compound; symmetry; method; result
MgSn2O5; Cmcm; DFT (r2SCAN); ε(0) 9.3
Mn2RhS6; C2/m; r2SCAN+rVV10; "average Bader volume of Mn 8.9 Å3; average Bader volume of Rh 13.4 Å3; average Bader volume of S 22.0 Å3"
LiPd2Au5; I4/mmm; DFT (r2SCAN); "plasma frequency ωp 6.36 eV; rms electron group velocity at EF 9.54 ×10⁵ m/s; product of resistivity and mean free path 11.9 ×10⁻¹⁶ Ω m²; minimum unscreened plasma frequency 6.05 eV; highest plasma frequency ωp in any direction 6.51 eV; ρ × λ (best axis) 11.3 ×10⁻¹⁶ Ω m²"
SnB4S7; Pmn21; DFT (r2SCAN); "calculated lowest direct bandgap 2.66 eV; calculated Eg^SOC 2.45 eV"